- carbon disulfide in Cmce, No. 64, at 4 GPa: HSE06+D3 maximum first-shell bond length around sulfur 1.538 Å, change in cell volume -30.63 %
- C4Br4S3 in P-1, at 2 GPa: HSE06+D3 maximum first-shell bond length around sulfur 1.722 Å, change in cell volume -16.29 %
- Cu4Zr2Se3S3 in Cm, -1.5% biaxial strain in the (001) plane: r2SCAN maximum first-shell bond length around sulfur 2.805 Å, lattice strain Δd/d0 of the (001) planes 1.356 %